{"formula": "zincblende lithium bromide", "xc": "GGA-PBEsol", "unit cell volume [Å³]": 199.1, "number of atoms in the cell": 8}
{"formula": "La2NiGaSb4", "sg": "P-4m2", "xc": "GGA-PBE", "unit cell volume (Z = 1) [Å³]": 204.6, "volume per atom [Å³]": 25.57}
{"formula": "GaYP2", "sg": "P3m1", "xc": "LDA", "unit cell volume (4 atoms) [Å³]": 98.74}
{"formula": "FeCoB", "sg": "Ima2", "xc": "HSE06", "remark": "doubtful", "unit cell volume [Å³]": 112.0, "number of atoms in the cell": 12, "volume per atom [Å³]": 9.332}
{"formula": "hcp titanium", "xc": "GFN1-xTB (tight binding)", "unit cell volume [Å³]": 36.45, "number of atoms in the cell": 2, "volume per atom [Å³]": 18.23}
{"formula": "Ta4VW", "sg": "Pmma, no. 51", "xc": "GAM", "unit cell volume (Z = 2) [Å³]": 205.5}
{"formula": "MnFe2Co2", "sg": "C2/m, no. 12", "xc": "PET-OMat-S (machine-learned potential)", "unit cell volume [Å³]": 115.5, "number of atoms in the cell": 10}
{"formula": "Y4Zn3In", "sg": "R-3m, no. 166", "xc": "SevenNet-l3i5 (machine-learned potential)", "unit cell volume (hexagonal axes) [Å³]": 577.1, "number of atoms in the cell": 24, "volume per atom [Å³]": 24.04}
{"formula": "Li3Nb2BiO9", "sg": "P-3m1, no. 164", "xc": "GGA-PBEsol", "unit cell volume [Å³]": 191.0, "number of formula units Z": 1, "volume per atom [Å³]": 12.74}
{"formula": "BeHgS2", "sg": "P-4m2", "xc": "PET-OMAD-S (machine-learned potential)", "unit cell volume [Å³]": 75.99, "number of atoms in the cell": 4}
{"formula": "SrRh2Sn2", "sg": "Fmmm, no. 69", "xc": "optPBE-vdW", "unit cell volume [Å³]": 466.6, "number of atoms in the cell": 20}
{"formula": "TeSi3O8", "sg": "C2", "xc": "GGA-PBEsol", "unit cell volume (Z = 2) [Å³]": 373.0}
{"formula": "Co4Hf2Si3Ge", "sg": "Amm2, no. 38", "xc": "r²SCAN", "unit cell volume [Å³]": 266.7, "number of formula units Z": 2}
{"formula": "Fe5CoPt6", "sg": "Immm, no. 71", "xc": "GGA-PBEsol", "unit cell volume [Å³]": 320.5, "number of formula units Z": 2}
{"formula": "CaCu2Al3", "sg": "P6/mmm, no. 191", "xc": "GGA-PBEsol", "unit cell volume (6 atoms) [Å³]": 100.4, "volume per atom [Å³]": 16.73}
{"formula": "HfPtSi", "sg": "Pnma, no. 62", "xc": "GGA-PBE", "unit cell volume [Å³]": 195.8, "number of atoms in the cell": 12, "volume per atom [Å³]": 16.32}
{"formula": "W2NiPt3", "sg": "Pmm2", "xc": "r²SCAN", "unit cell volume (6 atoms) [Å³]": 87.00, "volume per atom [Å³]": 14.50}
{"formula": "layered hexagonal aluminum nitride", "xc": "PET-MAD-S 1.6 (machine-learned potential)", "unit cell volume [Å³]": 39.18, "number of formula units Z": 2}
{"formula": "V3CoNi2", "sg": "P4/mmm, no. 123", "xc": "r2SCAN+rVV10", "unit cell volume (Z = 1) [Å³]": 68.56}
{"formula": "RbKGa2H4", "sg": "Amm2, no. 38", "xc": "r²SCAN", "unit cell volume [Å³]": 304.5, "number of formula units Z": 2}
{"formula": "Y4TaN5", "sg": "C2/m, no. 12", "xc": "r²SCAN", "unit cell volume [Å³]": 269.8, "number of formula units Z": 2}
{"formula": "TaTiWMo", "sg": "F-43m, no. 216", "xc": "PET-OMat-S (machine-learned potential)", "unit cell volume (Z = 4) [Å³]": 263.5}
{"formula": "CdHgZn2Se4", "sg": "I-4", "xc": "MACE-MPA-0+D3(BJ) (machine-learned potential)", "unit cell volume [Å³]": 412.1, "number of formula units Z": 2}
{"formula": "MgCaO2", "sg": "Pmmn, no. 59", "xc": "PET-OMAD-S+D3(BJ) (machine-learned potential)", "unit cell volume (Z = 2) [Å³]": 89.22, "volume per atom [Å³]": 11.15}
{"formula": "nickel chromate (NiCrO4)", "sg": "Cmcm, no. 63", "xc": "r²SCAN", "unit cell volume [Å³]": 271.9, "number of formula units Z": 4}
{"formula": "fluorite-type platinum dialuminide", "sg": "Fm-3m, no. 225", "xc": "MS2", "unit cell volume [Å³]": 204.8, "number of atoms in the cell": 12}
{"formula": "MgPbSn2Te4", "sg": "P2/m, no. 10", "xc": "GGA-PBEsol", "unit cell volume (Z = 1) [Å³]": 244.4}
{"formula": "Cu4Hg8PtGa3S16", "sg": "I-4, no. 82", "xc": "r²SCAN", "unit cell volume (64 atoms) [Å³]": 1410, "volume per atom [Å³]": 22.03}
{"formula": "HfO2", "sg": "P42/nmc", "xc": "MACE-MPA-0 (machine-learned potential)", "unit cell volume [Å³]": 67.51, "number of formula units Z": 2}
{"formula": "TaWC2", "sg": "P-3m1, no. 164", "xc": "r²SCAN", "unit cell volume [Å³]": 44.27, "number of atoms in the cell": 4}
{"formula": "In2GaAlS6", "sg": "R3, no. 146", "xc": "GGA-PBE", "unit cell volume (hexagonal axes, 30 atoms) [Å³]": 610.6}
{"formula": "V4Co2Ni2Si3Ge", "sg": "Fmm2, no. 42", "xc": "SevenNet-l3i5 (machine-learned potential)", "unit cell volume [Å³]": 657.0, "number of formula units Z": 4}